According to HSE06 + SOC, electrons in CaInAlF6 (P312) has a peak relaxation-time-normalized power factor at room temperature of 12 ×10¹⁰ W/(m K² s), a peak relaxation-time-normalized power factor at 600 K of 27 ×10¹⁰ W/(m K² s) and a peak relaxation-time-normalized power factor at 900 K of 39 ×10¹⁰ W/(m K² s).